GePb3 in P-4m2 / DFT-PBE / volume of the conventional unit cell 154.2 Å³ / number of formula units Z 1